Calculated properties

## CuTaO3 [R-3c]
N12 results
unit cell volume (hexagonal axes): 324.7 Å³
number of formula units Z: 6

## orthorhombic SbF3 (antimony trifluoride) [Pnma]
r²SCAN+rVV10 results
volume of the conventional unit cell (Z = 4): 244.0 Å³